formula; space group; theory; result
SrMg2In6; Immm; r2SCAN; "nearest neighbours (In–In) 2.85 Å; nearest neighbours (Mg–In) 2.99 Å; nearest neighbours (Sr–In) 3.46 Å"
Rb₂Pb₂C₃O₉; I2₁3; r2SCAN; "nearest neighbours (C–O) 1.29 Å; nearest neighbours (Pb–O) 2.56 Å; nearest neighbours (Rb–O) 2.89 Å"
PaRbOCl₄; C2/m; r²SCAN+rVV10; "nearest neighbours (Pa–O) 2.08 Å; nearest neighbours (Pa–Cl) 2.60 Å; nearest neighbours (Rb–Cl) 3.35 Å"
MnCdCsCl₆; C2; r²SCAN+U+rVV10; "nearest neighbours (Mn–Cl) 2.31 Å; nearest neighbours (Cd–Cl) 2.53 Å; nearest neighbours (Cs–Cl) 3.40 Å"
Sn₄GaPt₃La₂; P4̄m2; r2SCAN; "nearest neighbours (Pt–Sn) 2.60 Å; nearest neighbours (Ga–Sn) 2.72 Å; nearest neighbours (La–Sn) 3.48 Å"
PdBa₂Ge; R3m; r²SCAN+rVV10; "nearest neighbours (Pd–Ge) 2.59 Å; nearest neighbours (Ba–Ge) 3.33 Å; nearest neighbours (Ba–Pd) 3.33 Å"
RbTl2CdBr5; I4/mcm; r²SCAN+rVV10; "nearest neighbours (Cd–Br) 2.60 Å; nearest neighbours (Tl–Br) 3.24 Å; nearest neighbours (Rb–Br) 3.58 Å"
SnCa₂S₃; P3̄m1; r2SCAN; "nearest neighbours (Ca–S) 2.85 Å; nearest neighbours (Sn–S) 2.93 Å"
V₄Y₃LaO₁₆; C222; r2SCAN; "nearest neighbours (V–O) 1.70 Å; nearest neighbours (Y–O) 2.28 Å; nearest neighbours (La–O) 2.44 Å"
BiMgO2F; P21/m; r2SCAN; "nearest neighbours (Mg–F) 1.90 Å; nearest neighbours (Mg–O) 2.02 Å; nearest neighbours (Bi–O) 2.09 Å"
K₂C₂ (potassium carbide); I4₁/acd; r2SCAN; "nearest neighbours (C–C) 1.26 Å; nearest neighbours (K–C) 3.01 Å"
Li₅NCl₂; R3̄m; r2SCAN; "nearest neighbours (Li–N) 1.91 Å; nearest neighbours (Li–Cl) 2.51 Å"
InIr₂Mg₃; Cmmm; r2SCAN; "nearest neighbours (Mg–Ir) 2.72 Å; nearest neighbours (Mg–In) 2.86 Å"
TiTlF₅; Imma; r2SCAN; "nearest neighbours (Ti–F) 1.84 Å; nearest neighbours (Tl–F) 2.76 Å"
C₁₀H₉BrN₂O₃; P1̄; r²SCAN+rVV10; "nearest neighbours (C–C) 1.38 Å; nearest neighbours (C–Br) 1.89 Å"
ScMg3Pd4; P4/mmm; r2SCAN; "nearest neighbours (Mg–Pd) 2.75 Å; nearest neighbours (Sc–Pd) 2.78 Å"
Pt₂Hg₂CuO₆; C2/m; r2SCAN; "nearest neighbours (Cu–O) 2.01 Å; nearest neighbours (Pt–O) 2.02 Å; nearest neighbours (Hg–O) 2.67 Å"
CoCdLa₂O₆; R3̄; r²SCAN+U; "nearest neighbours (Co–O) 1.89 Å; nearest neighbours (Cd–O) 2.23 Å; nearest neighbours (La–O) 2.39 Å"
PdHgCl₆; P3̄1c; r²SCAN+rVV10; "nearest neighbours (Pd–Cl) 2.33 Å; nearest neighbours (Hg–Cl) 2.67 Å"
Ba2AuZn4Ga3; P-4m2; r2SCAN; "nearest neighbours (Au–Zn) 2.64 Å; nearest neighbours (Zn–Ga) 2.64 Å; nearest neighbours (Ba–Zn) 3.49 Å"